Computed values

With r2SCAN+rVV10 shifted to the HSE06 gap, we obtain for Fr3PaSe4 (Cmmm) a RI at 589 nm (along a) of 2.23, a nb(589 nm) of 2.49 and a refractive index for 589 nm light polarised parallel to the c-axis of 2.44.